Computed values

Pm6CuS5 (C2/m) by r2SCAN meta-GGA => formation energy from the elements -2.0 eV atom⁻¹
Mn1 Pt4 Ru5 (P4/mmm) by BEEF-vdW (remark: not the ground state; doubtful: it includes the strain energy of another functional's geometry) => formation energy from the elements 0.1 eV atom⁻¹
Br2 Cl4 Cs2 Se1 (I4/mmm) by r²SCAN+rVV10 => formation energy from the elements -1.3 eV atom⁻¹
SbPS4 (antimony thiophosphate) (P-1) by r²SCAN+rVV10 => formation energy from the elements -0.3 eV atom⁻¹
K2ZrO3 (potassium zirconate) (Pnma) by r2SCAN meta-GGA => formation energy from the elements -2.7 eV atom⁻¹
Mn1 Te5 (Cmmm) by r²SCAN+rVV10 => formation energy from the elements -0.1 eV atom⁻¹
LaTiAlGe2 (I-4m2) by r2SCAN meta-GGA => formation energy from the elements -0.7 eV atom⁻¹
Ag2 Br6 K1 Tl1 (R3) by r²SCAN+rVV10 => formation energy from the elements -0.8 eV atom⁻¹